First-principles data

r2SCAN+rVV10 predicts that Sr4Nb5O15 (space group C2/m) has a volume of the unit cell (Z = 2) of 638.4 Å³. SevenNet-0+D3(BJ) (machine-learned potential) predicts that Ga3In3S2Se4 (space group Cm) has a volume of the unit cell of 625.3 Å³ and a number of formula units Z of 2. r2SCAN predicts that intermetallic Ba4PdZn3 (space group Pmm2) has a volume of the unit cell (8 atoms) of 276.6 Å³. HSE06 predicts that Y2SbSe (space group P4/mmm) has a volume of the unit cell of 107.1 Å³ and a number of formula units Z of 1. r2SCAN+rVV10 gives the sodium barium tantalum oxide NaBa4Ta3O12 (space group Im-3m) a volume of the unit cell of 562.1 Å³, a number of atoms in the cell of 40 and a volume per atom of 14.05 Å³. PBE+D3 gives intermetallic Ni2ZrAl (space group Fm-3m) a volume of the unit cell (Z = 4) of 222.4 Å³ and a volume per atom of 13.90 Å³. r2SCAN predicts that ordered SrZr0.5Ti0.5O3 (space group I4/m) has a volume of the unit cell (20 atoms) of 259.1 Å³. r2SCAN predicts that Cu3Ta4O12 (space group Im-3) has a volume of the unit cell (Z = 2) of 431.7 Å³ and a volume per atom of 11.36 Å³. PBEsol gives ordered Sn0.5Si0.5C (space group P3m1) a volume of the unit cell (12 atoms) of 166.5 Å³. PET-OMAD-S (machine-learned potential) predicts that KGeI3 (space group Pm-3m) has a volume of the unit cell of 194.7 Å³ and a number of atoms in the cell of 5. r2SCAN+rVV10 predicts that SbSeI (space group C2/m) has a volume of the unit cell (Z = 4) of 386.6 Å³ and a volume per atom of 32.22 Å³. r2SCAN gives ZrV2O7 (space group R-3m) a volume of the unit cell (hexagonal axes, 30 atoms) of 594.9 Å³. r2SCAN gives intermetallic NbWPt6 (space group P-6m2) a volume of the unit cell (8 atoms) of 123.7 Å³. r2SCAN predicts that Li4GaSbO6 (space group C2) has a volume of the unit cell of 220.1 Å³ and a number of atoms in the cell of 24. PBE gives the copper zirconium nitride CuZrN2 (space group R-3m) a volume of the unit cell (hexagonal axes, 12 atoms) of 134.1 Å³. HSE06 gives the calcium cadmium silicide CaCdSi (space group Cmcm) a volume of the unit cell of 285.0 Å³ and a number of atoms in the cell of 12. r2SCAN gives Bi(SeO3)Cl (space group Pnma) a volume of the unit cell of 445.0 Å³ and a number of formula units Z of 4. PBE predicts that ferroelectric NbLiO3 (space group R3c) has a volume of the unit cell (hexagonal axes) of 326.9 Å³ and a number of formula units Z of 6. r2SCAN+U predicts that Rb2Nb6VCl18 (space group R-3) has a volume of the unit cell (hexagonal axes, 81 atoms) of 1886 Å³ and a volume per atom of 23.28 Å³. r2SCAN predicts that the lanthanum palladium oxide La2PdO4 (space group Cmce) has a volume of the unit cell (Z = 4) of 422.5 Å³. PBE+U predicts that the barium samarium vanadium oxide Ba3SmV2O8 (space group Amm2) has a volume of the unit cell (28 atoms) of 418.0 Å³ and a volume per atom of 14.93 Å³. r2SCAN+rVV10 predicts that Sn2B2O3Te2 (space group P3) has a volume of the unit cell (9 atoms) of 199.3 Å³. PBE gives SiO2 (space group Pna21) a volume of the unit cell (12 atoms) of 185.5 Å³ and a volume per atom of 15.46 Å³. PBE predicts that Ba2BiNbO6 (space group P4/mmm) has a volume of the unit cell (Z = 1) of 165.3 Å³. HSE06 predicts that the lanthanum yttrium indium oxide LaY3In4O12 (space group Pm) has a volume of the unit cell (20 atoms) of 263.1 Å³. r2SCAN predicts that Sn6Si3C (space group I-4m2) has a volume of the unit cell of 522.6 Å³ and a number of atoms in the cell of 20. r2SCAN+D3(BJ) predicts that PtCs2Cl2Br2 (space group Pmm2) has a volume of the unit cell (Z = 1) of 269.0 Å³. PBEsol predicts that intermetallic ZrTaV4 (space group Pmma) has a volume of the unit cell (12 atoms) of 183.1 Å³. r2SCAN predicts that the rubidium scandium zirconium oxide RbSc19Zr4O4 (space group P-6m2) has a volume of the unit cell (28 atoms) of 591.6 Å³ and a volume per atom of 21.13 Å³. HSE06 predicts that PdZnAgCu (space group P4mm) (remark: doubtful: it relaxed to a cell whose proportions differ from the given one's by over 8%) has a volume of the unit cell (4 atoms) of 58.82 Å³. r2SCAN+rVV10 gives Rb4OCl2 (space group I-42d) a volume of the unit cell of 808.6 Å³ and a number of formula units Z of 4. r2SCAN gives the zinc indium tin nitride ZnIn2SnN4 (space group P-42m) a volume of the unit cell of 116.2 Å³ and a number of atoms in the cell of 8.